DFT results

compound; space group; case; functional; remark; result
La1 Rh1 Tl1; P6̄2m; -; DFT (r2SCAN); -; "orbital-resolved DOS at E_F for La 5d (eV⁻¹ per La atom) 0.73; orbital-resolved DOS at E_F for La 4f (eV⁻¹ per La atom) 0.11; orbital-resolved DOS at E_F for Rh 4d (eV⁻¹ per Rh atom) 0.49; orbital-resolved DOS at E_F for Tl 6s (eV⁻¹ per Tl atom) 0.036; orbital-resolved DOS at E_F for Tl 6p (eV⁻¹ per Tl atom) 0.71"
C2 Nd1 O6 Rb1; C2/c; -; r²SCAN shifted to the HSE06 gap; 4f levels left out; "direct absorption edge (α = 1 μm⁻¹) 6.76 eV; calculated blueshift of the absorption onset from the bandgap 0.74 eV; direct absorption edge (α = 10 μm⁻¹) 7.43 eV; α_dir(589 nm) 0.00 per μm; ideal PCE at 0.5 μm absorber thickness (direct transitions only) 0.0 %"
F7 Mn1 Rb1 Zr1; Cmcm; -; r²SCAN+U; -; formation enthalpy -3.59 eV/atom
Al4HfTiO10; Amm2; -; DFT-PBEsol; -; "orientationally averaged electronic relative permittivity ε_r,∞ 3.848; long-wavelength refractive index n_∞ averaged over polarisation directions 1.962"
ML titanium trisulfide/rhodium ditelluride interface; -; -; r²SCAN+rVV10 with HSE06 band edges; this method failed a lab check: a barrier's change between two contacts, against spectra; "n-type Schottky barrier height 0.507 eV; p-type Schottky barrier height 0.608 eV"
As1 Au3 Cs4; Pmm2; -; DFT (r2SCAN); -; "interband part of Im ε(ω) at a photon energy of 0.5 eV 0.03; interband part of Im ε(ω) at a photon energy of 0.75 eV 0.27; interband part of Im ε(ω) at a photon energy of 1 eV 0.90; interband part of Im ε(ω) at a photon energy of 1.25 eV 1.1; interband part of Im ε(ω) at a photon energy of 1.5 eV 7.5; interband part of Im ε(ω) at a photon energy of 2 eV 8.0"
gallium nitride covered by lanthanum phosphate; -; -; r²SCAN with hybrid band edges; a learned potential made the glass; valence-band offset ΔE_v (barrier for holes) 1.056 eV
Ca4Nb2O9; P21/c; -; DFT (r2SCAN); -; "slope of ω(P) for the highest-energy phonon 4.2 cm-1/GPa; Grüneisen constant of the highest-frequency vibration 0.69; lowest mode Grüneisen parameter γ_i, excluding modes below 50 cm-1 0.2; B 130 GPa"
Al1 B1 In1 P3; Cm; -; DFT-PBEsol; -; bulk modulus K 94 GPa
Ca2 Cl3 I1; C2/m; -; r²SCAN+rVV10; -; "electron effective mass along the b axis 0.70 m0; electron effective mass at 5° from the c axis 1.0 m0; electron effective mass m* along a direction tilted 5° from the reciprocal axis a* 2.2 m0"
Ag1 In1 Se1 Te1; I2₁2₁2₁; temperature: 300; DFT (r2SCAN); -; "LTC in the direction of easiest heat flow at 300 K from the phonon Boltzmann equation at the r2SCAN level 0.95 W/(m·K); mean κ_lat at 300 K with no phonon–isotope scattering (r2SCAN phonon BTE) 0.94 W/(m·K); 4-phonon to total scattering rate ratio for heat-carrying modes (phonon BTE, r2SCAN, 300 K) 30.7 %; thermal-conductivity-weighted median phonon mean free path at 300 K from r2SCAN BTE calculations 37.2 nm; κ_lat along the a axis at 300 K from the phonon Boltzmann equation in r2SCAN 0.95 W/(m·K); κ_ph(300 K) parallel to b from the Peierls–Boltzmann equation at the r²SCAN level 0.92 W/(m·K)"
Mg3Mo2O8(SeO3); P-1; -; DFT (r2SCAN); -; "avg. Bader charge (Mg) 1.77 e; avg. Bader charge (Mo) 2.82 e; avg. Bader charge (Se) 2.07 e; avg. Bader charge (O) -1.18 e"